Calculated properties

## Ca3SiO(110)/Ag2SiS3(10-1)
r2SCAN+rVV10 with HSE06 band edges results
valence band offset ΔEv (positive if lower in Ag2SiS3): 2.90 eV
conduction band offset ΔEc (positive if lower in Ag2SiS3): 0.95 eV

## R-3m NaInS2(10-14) on Pmc21 AlInN2(010) [wurtzite (10-10)]
r2SCAN+rVV10 with HSE06 band edges results
valence band offset ΔEv (positive if lower in AlInN2): -0.37 eV
conduction band offset ΔEc (positive if lower in AlInN2): -0.08 eV

## cubic LaAlO3(110)/cubic ZrO2(110)
r2SCAN+rVV10 with HSE06 band edges results
valence band offset ΔEv (positive if lower in ZrO2): -0.76 eV
conduction band offset ΔEc (positive if lower in ZrO2): -0.88 eV

## BiSe2(100)/Mg3P2(110)
r2SCAN+rVV10 with HSE06 band edges results
valence band offset ΔEv (positive if lower in Mg3P2): 0.400 eV
conduction band offset ΔEc (positive if lower in Mg3P2): -0.887 eV